{"compound": "rhombohedral lithium yttrium chromium nitride Li₃YCrN₃", "space_group": "R3̄", "method": "DFT-r2SCAN", "max. atomic moment [μ_B]": 1.02, "μ_0M [T]": 0.00, "energy of the lowest non-ferromagnetic order relative to the ferromagnetic state [meV per magnetic atom]": -261.7}
{"compound": "orthorhombic Y₆B₇F₆", "space_group": "Amm2", "system": "no spin", "method": "r2SCAN+rVV10", "cell volume per atom [Å3/atom]": 13}